## BaAg₂ [P6/mmm]
DFT-r2SCAN results
heat of formation: -0.29 eV atom⁻¹

## CaMg₂Sb₂ [P3̄m1]
DD-RSH-CAM with spin-orbit coupling results
offset of the lowest direct gap above the band gap calculated with DD-RSH-CAM: 0.71 eV

## KAg₄F₄ [Cmmm]
DFT-r2SCAN results
heat of formation: -1.45 eV atom⁻¹

## MoPb₁₂S₂ [R3m]
r2SCAN+rVV10 results
transport spin polarisation P_t (negative for minority spin): 0.0 %
v_F (rms): 10.56 10⁵ m/s
minimum plasma energy ħω_p over all directions: 1.59 eV
ρ × λ: 12.0 10⁻¹⁶ Ω m²
resistivity times electron mean free path along the axis where the product is smallest: 8.3 10⁻¹⁶ Ω m²
ρλ along the worst axis: 112.8 10⁻¹⁶ Ω m²

## ordered Na₁.₇₅Li₀.₂₅Se [P4̄3m]
DFT-HSE06 results
calculated energy band gap: 3.12 eV

## ZrOSe [Pnma]
DD-r2SCANH with spin-orbit coupling results
smallest vertical gap relative to the band gap E_g, both from DD-r2SCANH: 0.31 eV

## Rb2WO4 [Cmcm]
DFT-r2SCAN results
crystallographic density D_x: 4.54 g/cm^3
energy above the lowest-energy combination of other phases: 18 meV atom⁻¹
cohesive energy: 5.32 eV atom⁻¹

## NdCrB2S [P3m1]
DFT-PBE results
remark: 4f moments left out
maximum local moment m_max: 2.02 μB
magnetization: 0.00 T
absolute value of the spin polarization at E_F: 0.0 %
energy advantage of parallel spin alignment over the best alternative arrangement: -68 meV per magnetic atom